Compound	Space group	Functional	Result
orthorhombic SrTa2N4	Cmcm	r2SCAN	unit cell volume 350.8 Å³; number of formula units Z 4
KPdAlBr6	P21/m	r²SCAN+rVV10	conventional cell volume (Z = 2) 612.2 Å³
Pd7MoSe16	R-3	r²SCAN+rVV10	unit cell volume (hexagonal axes, Z = 3) 1418 Å³; volume per atom 19.70 Å³
IrRhIn2	P4/mmm	PBEsol	cell volume 65.55 Å³; number of atoms in the cell 4